{"compound": "Hf3Zr3Ge2Si", "space_group": "P-62m", "method": "PET-OMat-S (machine-learned potential)", "cell volume (9 atoms) [Å³]": 177.9, "volume per atom [Å³]": 19.77}
{"compound": "RuNb3", "space_group": "Pm-3n", "method": "PET-MAD-S 1.6 (machine-learned potential)", "cell volume [Å³]": 135.8, "number of formula units Z": 2}
{"compound": "TiCr2O8", "space_group": "C2/c", "method": "r2SCAN+rVV10", "cell volume (44 atoms) [Å³]": 604.1}
{"compound": "Ra2TeF2", "space_group": "I4/mmm", "method": "DFT-PBEsol", "cell volume (10 atoms) [Å³]": 280.4}
{"compound": "PdAu", "space_group": "Pm-3m", "method": "AM05", "cell volume (Z = 1) [Å³]": 31.44}
{"compound": "ZrCO4", "space_group": "C2", "method": "r2SCAN+rVV10", "cell volume [Å³]": 1905, "number of atoms in the cell": 156}
{"compound": "IrCu2Nb", "space_group": "P4/mmm", "method": "DFT-PBE", "cell volume [Å³]": 56.84, "number of atoms in the cell": 4}
{"compound": "FeMg4O5", "space_group": "P2_1/m", "method": "r2SCAN+U", "cell volume (20 atoms) [Å³]": 224.0}
{"compound": "YCu2Sn2", "space_group": "P4/nmm", "method": "r2SCAN+D3(BJ)-ATM", "cell volume (Z = 2) [Å³]": 199.7, "volume per atom [Å³]": 19.97}
{"compound": "In3Zr4Hf2C3", "space_group": "C2/c", "method": "DFT-r2SCAN", "cell volume (48 atoms) [Å³]": 870.2, "volume per atom [Å³]": 18.13}
{"compound": "SrAl2SnO6", "space_group": "I-42m", "method": "SevenNet-0 (machine-learned potential)", "cell volume (20 atoms) [Å³]": 213.7}
{"compound": "Hg2Cd3S5", "space_group": "Imm2", "method": "DFT-PBEsol", "cell volume [Å³]": 501.9, "number of formula units Z": 2, "volume per atom [Å³]": 25.10}
{"compound": "Nb2ZrHfO8", "space_group": "C222", "method": "DFT-r2SCAN", "cell volume [Å³]": 328.5, "number of formula units Z": 2}
{"compound": "Au2Na", "space_group": "Fd-3m", "method": "DFT-r2SCAN", "cell volume [Å³]": 484.1, "number of atoms in the cell": 24}
{"compound": "yuanjiangite (SnAu)", "method": "DFT-r2SCAN", "cell volume (Z = 2) [Å³]": 92.00}
{"compound": "FeGa2S5", "space_group": "Pnnm", "method": "r2SCAN+rVV10", "cell volume [Å³]": 603.5, "number of formula units Z": 4}
{"compound": "CsNa4LiLu10O18", "space_group": "C2/m", "method": "DFT-r2SCAN", "cell volume [Å³]": 1031, "number of atoms in the cell": 68}
{"compound": "Zr6CN5", "space_group": "P2/m", "method": "PET-OMat-S (machine-learned potential)", "cell volume [Å³]": 147.6, "number of atoms in the cell": 12}
{"compound": "GaAlAu6Sr4", "space_group": "Fmm2", "method": "DFT-r2SCAN", "cell volume [Å³]": 1217, "number of atoms in the cell": 48}
{"compound": "LaBaON", "space_group": "Cc", "method": "r2SCAN+rVV10", "cell volume [Å³]": 319.4, "number of atoms in the cell": 16}
{"compound": "FeAl2Ge", "space_group": "Immm", "method": "DFT-r2SCAN", "cell volume [Å³]": 263.7, "number of formula units Z": 4, "volume per atom [Å³]": 16.48}
{"compound": "Ti5HfN6", "space_group": "P-31m", "method": "DFT-PBE", "cell volume (Z = 1) [Å³]": 124.2}
{"compound": "PdSiSe", "space_group": "P2_13", "method": "r2SCAN+rVV10", "cell volume [Å³]": 211.8, "number of formula units Z": 4}
{"compound": "Ti2O3", "space_group": "Immm", "method": "r2SCAN+U", "cell volume (Z = 2) [Å³]": 112.7}